## Sr3Al2O6 [I4/mmm]
strained cells' levels (r2SCAN, without spin-orbit coupling) results
electron deformation potential: 1.8 eV